## monoclinic Nb4Ni3Rh5 (No. 6)
SevenNet-0 (machine-learned potential) results
remark: without LO-TO splitting
maximum zone-center phonon frequency (no LO-TO splitting): 299 cm-1

## zinc blende GaP, Pt interstitial migration, q=0
r²SCAN results
E_mig for diffusion in three dimensions: 0.79 eV

## orthorhombic Sc3P2 (No. 62)
r²SCAN results
bulk modulus K: 100 GPa

## rhombohedral Ti2Pd3In2 (No. 166)
r²SCAN results
partial DOS of Ti 3d states at E_F per eV and Ti atom: 0.99
partial DOS of Pd 4d states at E_F per eV and Pd atom: 0.18
partial DOS of In 5s states at E_F per eV and In atom: 0.026
partial DOS of In 5p states at E_F per eV and In atom: 0.26

## hexagonal Ba3SrRe2O9 (No. 176)
HSE results
theoretical smallest valence-to-conduction band separation at the same k-point: 1.36 eV

## Hf2S3 (R-3), neutral H interstitial, 30-atom cell, S-rich
SevenNet-0 (machine-learned potential) results
defect formation enthalpy ΔH_f: 0.41 eV

## trigonal Cs2Mg2Si2O7 (No. 162)
r²SCAN results
volume per atom: 12.9 Å³ per atom

## MgTi2O5 (Cmc21)
r²SCAN results
remark: signs depend on the cell's orientation
piezoelectric constant e15: -0.21 C/m²
piezoelectric constant e24: -0.39 C/m²
piezoelectric constant e31: -1.05 C/m²
piezoelectric constant e32: 0.86 C/m²
piezoelectric constant e33: -1.02 C/m²

## CoBe3O (P-4m2), (101) surface, no spin
GGA-PBEsol results
remark: perhaps lowered by a distortion
surface energy σ: 2.35 J m-2

## triclinic LiPd(IO3)4 (No. 2)
r2SCAN+rVV10 results
average QTAIM atomic volume of Li: 2.9 Å3
average QTAIM atomic volume of Pd: 12.5 Å3
average QTAIM atomic volume of I: 15.8 Å3
average QTAIM atomic volume of O: 14.4 Å3

## hexagonal Cs3In2Br9 (No. 194), (10-11)-oriented surface, top layer Br (out of CsBr), then Cs (out of CsBr) and Cs2Br6
r2SCAN+rVV10 results
out-of-plane displacement of outer bromine atoms (positive away from the slab centre): 0.04 Å

## tetragonal CuHg2GaS4 (No. 121)
r²SCAN results
remark: without LO-TO splitting
maximum zone-center phonon frequency (no LO-TO splitting): 320 cm-1